First-principles data

- ScInS2 (space group P6_3/mmc): DFT (r2SCAN) volume of the conventional unit cell (Z = 2) 180.2 Å³